1. K2CoO2 [P21/c], at 300 K: r2SCAN+U phonon thermal conductivity 1.5 W/(m·K), lattice thermal conductivity κ_pure of isotopically pure material 1.5 W/(m·K), κL at 100 nm grain size 1.3 W/(m·K), thermal diffusivity of the lattice 0.77 mm²/s, isochoric volumetric heat capacity 1.91 MJ/(m³ K), heat-capacity-weighted anharmonic phonon linewidth as a percentage of frequency 4.5
2. Ba2Al2O5 [Imma]: DFT-r2SCAN Ps 0.0 μC cm⁻²
3. LaPd3Ga9 [C2/m]: DFT-r2SCAN Bader partial charge averaged over La sites 1.44 e, Bader partial charge averaged over Pd sites -0.69 e, Bader partial charge averaged over Ga sites 0.07 e
4. Li2In2GeS6 [Cc]: DFT-r2SCAN ν of the strongest IR band 272 cm⁻¹, IIR of the strongest band 350 km/mol, ΣI_IR 3769 km/mol, highest infrared-active longitudinal optical mode frequency 440 cm⁻¹
5. AgZrSi2O7 [C2], 300 K: DFT-r2SCAN lattice thermal conductivity along the a axis 2.1 W/(m·K), lattice contribution to the b-axis thermal conductivity 2.0 W/(m·K), κph ∥ c 2.3 W/(m·K)
6. cubic Y2O3, (V_Y–Si_Y) defect complex: DFT-r2SCAN metastable (-1/-2) level relative to the valence band maximum 0.84 eV, metastable (-2/-3) level relative to the valence band maximum 4.75 eV
7. NdCuAl [P-62m]: DFT-r2SCAN dNN(Cu–Al) 2.61 Å, dNN(Nd–Cu) 2.97 Å
8. CsKO2Cl [Cm]: HSEsol+SOC volume per atom 27 A^3/atom
9. Ag2MgSiTe4 [I-4]: DFT-r2SCAN shear modulus of elasticity 14 GPa, Young's modulus (Y) 38 GPa
10. C6H8Ag2N4O6S [P-1], (11-1) slab, terminated by H (out of HO2) over CNO, 2 H, 2 O (out of HO2) and AgH: r2SCAN+rVV10 Δz of surface H (positive away from the slab center) 0.07 Å
11. Ta4Zr [I4/m]: PET-OMat-S (machine-learned potential) stiffness matrix element C44 31.80 GPa, VRH Poisson's ratio 0.401, isotropic aggregate VP 3.701 km/s, aggregate shear-wave velocity VS 1.507 km/s, Debye temperature ΘD from the average sound velocity 189.9 K
12. TaRhIrGa [I-4m2]: DFT-r2SCAN DOS at the Fermi level (SOC included) 0.16 per eV per atom
13. In2BiTe [R-3m]: DFT-PBEsol volume per atom 29 A^3/atom
14. monoclinic Cu2SiS3 [Cc], [010], [100] shear strain component = +1.8%: DFT-r2SCAN wavenumber of the lowest-lying optical phonon at the Brillouin zone centre (negative if imaginary) 69.99 cm⁻¹
15. Ti6RhBi2 [P-62m]: DFT-r2SCAN principal EFG component Vzz at the Rh site 16.7 ×10²¹ V/m², η of the EFG at Rh 0.09, principal EFG component Vzz at the Bi site 13.4 ×10²¹ V/m², η of the EFG at Bi 0.25, abs(CQ) for Bi 137 MHz, highest Bi NQR frequency 22.7 MHz
16. Ta3La on amorphous HfO2: DFT-r2SCAN (remark: a learned potential made the glass) Φm of the separated electrode 2.73 eV, unrelaxed work of separation 2.41 J m-2